Computed values

## Cs3RbIr2Cl2Br10 (Pmm2)
LDA results
remark: doubtful: the smearing may have much effect on the result
spin polarization near EF: -7.81 %
highest spin magnetic moment among all atomic sites: 0.246 Bohr magnetons

## In5NP4 (R3m), -1.5% uniaxial strain along [0001]
r2SCAN results
lowest ω_opt(Γ) (< 0 if imaginary): 37.68 1/cm

## KCu2GeSe4 (I-42m)
r²SCAN+rVV10 results
modulus of rigidity (G): 17 GPa
Young's modulus (Y): 45 GPa

## Ti-Au compound TiAu6 (P6_3/m)
r2SCAN results
E_form: -0.17 eV atom⁻¹

## C15H10BF2NO (P-1)
r²SCAN+rVV10 results
C 2p orbital occupancy per atom: 2.8
occupied C 2p band center relative to the valence band maximum: -5.05 eV
H 1s orbital occupancy per atom: 0.7
occupied H 1s band center relative to the valence band maximum: -5.98 eV
B 2p orbital occupancy per atom: 1.0
occupied B 2p band center relative to the valence band maximum: -7.27 eV

## LiBa4CuO4(CO3)2 (I-42m), holes
r²SCAN with spin–orbit coupling results
remark: The undoped crystal's own electrons and holes change the coefficient by 10 μV/K or more up to 10¹⁸ per cm³ at 900 K, and the second set's often at heavier doping and lower temperature too. Those values hang on the gap, and on giving electrons and holes the same relaxation time. r2SCAN usually makes a gap too narrow. HSE06 gives these bands a gap of 2.69 eV
S at carrier concentration 1e+18 cm⁻³ and T = 300 K: 627 uV/K
S at carrier concentration 1e+19 cm⁻³ and T = 300 K: 429 uV/K
S at carrier concentration 1e+20 cm⁻³ and T = 300 K: 231 uV/K
S at carrier concentration 1e+21 cm⁻³ and T = 300 K: 54 uV/K

## BiAlS (C2/m)
r²SCAN+rVV10 results
imaginary part of the interband dielectric function at 0.5 eV: 0.12
imaginary part of the interband dielectric function at 0.75 eV: 0.52
imaginary part of the interband dielectric function at 1 eV: 1.0
imaginary part of the interband dielectric function at 1.25 eV: 1.5
imaginary part of the interband dielectric function at 1.5 eV: 1.1
imaginary part of the interband dielectric function at 2 eV: 0.21

## Mg-V-Ni compound MgVNi6 (P4/mmm)
r2SCAN results
bare Drude plasma energy: 2.55 eV
smallest principal value of unscreened ħω_p: 2.02 eV
position of the lowest plasmon resonance: 11.03 eV
plasmonic quality factor −ε1/ε2 at 633 nm: 0.40
solar absorptance of an opaque sample: 32 %
VLT (10 nm film): 11 %

## tungsten rhodium boride (WRhB) (Cmcm)
r2SCAN results
shortest B–B bond length: 1.74 Å
minimum Rh–B interatomic distance: 2.19 Å
minimum W–B interatomic distance: 2.40 Å

## SrAs2O6 (P-31m), oxygen vacancy (V_O)
HSE06 results
double donor level (+2/+1) above Ev: 3.23 eV
double donor level (+2/+1) below Ec: 2.36 eV
donor level (+1/0) above Ev: 3.25 eV
donor ionization energy (+1/0): 2.34 eV
acceptor ionization energy (0/-1): 4.51 eV
acceptor level (0/-1) below Ec: 1.08 eV

## Hf4CN3 (R-3m)
r2SCAN results
atomic volume: 11.8 Å³/atom

## InB2AlN4 (I-4)
PBEsol results
elastic tensor component C13: 193.3 GPa
elastic tensor component C33: 286.4 GPa
elastic tensor component C44: 204.0 GPa
Poisson's ratio (Hill): 0.252
estimated Vickers hardness (empirical correlation): 22.29 GPa
aggregate compressional wave velocity VP: 9.245 km/s

## magnesium cadmium selenide (MgCdSe2) (I-42d)
r²SCAN and r²SCAN+rVV10 results
optical dielectric constant: 5.15
ε_ionic: 2.84
refractive index n: 2.27
birefringence: 0.000
below-gap reflectance: 0.151
high-frequency polarizability α∞: 15.0 Å³ per formula unit

## Co(0001) coating on ZrN(110)
r²SCAN+rVV10 results
ideal work of separation: 3.28 J/m^2
work of adhesion Wad (at most 2γ_metal): 3.28 J/m^2
angle of contact: 73 degrees
interface spacing: 2.17 Å

## C12H8O4Pb (C2/c)
r²SCAN+rVV10 results
energy above the convex hull: 183 meV/atom
cohesion energy: 5.36 eV atom⁻¹
density: 2.74 g/cm^3
SOC-corrected formation energy: -0.321 eV atom⁻¹

## Ag2GeO3 (silver metagermanate) (P2_12_12_1), arsenic dopant on a germanium site (As_Ge), μi fixed by the host's decomposition phases
r²SCAN with HSE06 band edges results
charge-state 0 formation energy (EF at the VB maximum): 1.07 eV

## amorphous Ga2O3, O vacancy, mean over sites
HSE06 results
remark: this method failed its lab check; a learned potential made the glass; often metastable
acceptor ionization energy (0/-1): 4.70 eV
acceptor level (0/-1) below Ec: -0.94 eV
double acceptor level (-1/-2) above Ev: 3.90 eV
double acceptor level (-1/-2) below Ec: -0.15 eV
transition level (0/-2) above Ev: 4.30 eV
transition level (0/-2) below Ec: -0.54 eV

## Sc contact to InAlAs2(110)
r2SCAN results
γ_int: -2.48 J/m^2

## sodium actinium plutonium sulfide (Na4Ac3PuS8) (R-3m)
r²SCAN+rVV10 results
calculated band gap: 0.97 eV

## C10H14N2O3 (P-1)
r²SCAN+rVV10 results
E_form: -0.20 eV atom⁻¹

## titanium telluride (Ti3Te4) (R-3), (0001) biaxial strain, ε = +1%
r2SCAN results
atomic volume: 29.0 Å³/atom

## Na2SnGeCl6 (R3)
r²SCAN+rVV10 results
Sn 5s orbital occupancy per atom: 1.9
occupied Sn 5s band center relative to the valence band maximum: -4.25 eV
Sn 5p orbital occupancy per atom: 1.4
Ge 4s orbital occupancy per atom: 1.9
occupied Ge 4s band center relative to the valence band maximum: -5.48 eV
Ge 4p orbital occupancy per atom: 1.6

## La-Cu-Zn compound La2CuZn (P4/mmm)
r2SCAN results
Zn 3d orbital occupancy per atom: 9.9
centre of gravity of the occupied Zn 3d states with respect to the Fermi energy: -7.21 eV

## Sc-Hf-Cu compound Sc2HfCu2 (P-3m1)
LDA results
E_form: -0.02 eV atom⁻¹

## potassium zinc palladium oxide (K2Zn2PdO4) (Pbam)
r2SCAN results
calculated band gap: 1.75 eV

## Ce2SnAt2 (R-3m)
r²SCAN+rVV10 results
Ce 5d orbital occupancy per atom: 1.8
occupied Ce 5d band center relative to the valence band maximum: -1.93 eV
Ce 4f orbital occupancy per atom: 1.2
occupied Ce 4f band center relative to the valence band maximum: -0.07 eV
Sn 5s orbital occupancy per atom: 1.4
occupied Sn 5s band center relative to the valence band maximum: -6.28 eV

## Ti2Pt2Ni2InAl (P-4m2), -0.5% [001] uniaxial strain
PBEsol results
remark: without LO-TO splitting
maximum zone-center phonon frequency (no LO-TO splitting): 328 1/cm

## Zr2Ru5Si2Sb (P4/mbm)
r2SCAN results
E_form: -0.70 eV atom⁻¹

## Sc2RuPt (Fm-3m)
r2SCAN results
volume-normalized absorption cross section of a small nanosphere in water (400–700 nm): 20 μm²/μm³
volume-normalized absorption cross section of a small nanosphere in water (700–1350 nm): 4.7 μm²/μm³

## rutile tin dioxide (P4_2/mnm), hydrogen–nitrogen complex (H_i–N_O)
r2SCAN results
pair binding energy for (N_O–H_i) (q = +2) from N_O (q = +1) + H_i (q = +1) (energy cost of separating the pair): -0.08 eV
pair binding energy for (N_O–H_i) (q = +1) from N_O (q = 0) + H_i (q = +1) (energy cost of separating the pair): 0.08 eV
pair binding energy for (N_O–H_i) (q = 0) from N_O (q = -1) + H_i (q = +1) (energy cost of separating the pair): 1.97 eV

## Zr-V-Ru compound ZrVRu (Imma)
r2SCAN results
E_form: -0.44 eV atom⁻¹

## monoclinic AlGa3N4(010) [wurtzite (11-20)]/monoclinic ScAl3N4(010) [wurtzite (11-20)] junction
r²SCAN+rVV10 results
ideal work of separation: 4.45 J/m^2
smallest cross-interface atomic separation: 1.87 Å
interface dipole: 1.19 eV